DFT results

Formula, Symmetry, System, Theory, Work function [eV], experiment
In3SbTe2, Immm, "(011) surface, ending in half a plane of In over Te, In and Sb", r²SCAN+rVV10, 4.4, -
PdNiSn, "P21/m, No. 11", "(100) facet, t_film = 7.7 Å", DFT-HSE06, 4.3, -
CaCuP, P63/mmc, "(10-11) surface, ending in Cu over P", DFT-r2SCAN, 4.0, -
tetragonal yttrium disilicide, -, "(001) facet, Si termination above Y", DFT-r2SCAN, 4.5, YSi2 (phase not stated): work function = 3 eV
CaNi2P4, "Fddd, No. 70", "(100) facet, t_film = 6.4 Å", DFT-r2SCAN, 4.3, -
Mn3Cr2Te8, "P-3m1, No. 164", "(10-11) facet, 2 Te termination above Mn2Cr", r²SCAN+rVV10, 5.0, -
ErNiSn, Pnma, "(001) surface, ending in Er over NiSn", DFT-r2SCAN, 3.3, -
Co3Si, P63/mmc, "(10-10) surface, ending in CoSi over 2 Co", DFT-r2SCAN, 4.7, -
Zr23S32, "P1, No. 1", "(010) facet, ZrS2 (out of Zr5S8) termination above Zr6S7 (out of Zr6S8) and S", DFT-r2SCAN, 3.8, -
Mn8Ge, Fmmm, (113) surface, DFT-r2SCAN, 3.8, -
Ta2MnOs, Fm-3m, (110) surface, DFT-r2SCAN, 4.6, -